Calculated properties

AlGaRh2 [Fm-3m] by r2SCAN -> unit cell volume 213.6 Å³, number of formula units Z 4
Ti2Ge [P-62m] by optB88-vdW -> volume of the conventional unit cell (9 atoms) 147.9 Å³
Cu7PS6 [P213] by r2SCAN -> unit cell volume (56 atoms) 888.7 Å³
KGdPdO3 [C2/m] by PBE+U -> unit cell volume 376.1 Å³, number of formula units Z 4
rock-salt scandium nitride by PET-OMat-S (machine-learned potential) -> unit cell volume 92.23 Å³, number of atoms in the cell 8
ScSb3Se3Te3 [Pm] by rVV10 -> unit cell volume 304.9 Å³, number of formula units Z 1, volume per atom 30.49 Å³
Cu3Au-type Cu3Pt by PBEsol -> volume of the conventional unit cell (Z = 1) 49.42 Å³
ScYS2Br2 [Pmm2] by r²SCAN+rVV10 -> unit-cell volume (6 atoms) 163.9 Å³
InRbTe2 [I4/mcm] by rev-vdW-DF2 -> cell volume V (16 atoms) 577.1 Å³
InAlO3 [R3c] by LDA -> unit-cell volume (hexagonal axes) 297.1 Å³, number of atoms in the cell 30
Hf2Ti3Fe8Sb3 [Pm-3m] by r2SCAN -> unit cell volume (16 atoms) 230.7 Å³
Al2Ba [Fd-3m] by OFR2 -> volume of the unit cell 600.3 Å³, number of atoms in the cell 24
RuIr2Ba [R3m] by PBEsol -> volume of the conventional unit cell (hexagonal axes) 282.0 Å³, number of atoms in the cell 12, volume per atom 23.50 Å³
La2Mg2Sb2N [I4/mmm] by PBEsol -> volume of the unit cell (Z = 2) 327.6 Å³
delta-Al3Pd2 [P-3m1] by PBEsol -> cell volume V (Z = 1) 78.87 Å³
Ba3WO9B2 [R3m] by r2SCAN -> unit cell volume (hexagonal axes, Z = 3) 618.3 Å³
zinc perrhenate [P-3m1] by optB86b-vdW -> conventional cell volume (11 atoms) 175.8 Å³, volume per atom 15.98 Å³
VNaSi2O6 [C2/c] by PBE+D3 -> unit cell volume (40 atoms) 428.0 Å³, volume per atom 10.70 Å³
AlCoH6 [R-3] by PBEsol -> volume of the conventional unit cell (hexagonal axes) 151.0 Å³, number of formula units Z 3
Mg2Sr6N [Fm-3m] by r2SCAN -> conventional cell volume (36 atoms) 1353 Å³, volume per atom 37.59 Å³
ordered SrS0.5Se0.5 [P4/mmm] by PET-OMAD-S (machine-learned potential) -> volume of the conventional unit cell (4 atoms) 112.9 Å³
InAlSb2 [P3m1] by SCAN -> volume of the conventional unit cell 127.7 Å³, number of atoms in the cell 4
TcTi2Si6 [C222] by r2SCAN -> cell volume V 242.3 Å³, number of formula units Z 2
RhTa [P4/mmm] by r²SCAN+SOC -> cell volume V (2 atoms) 31.22 Å³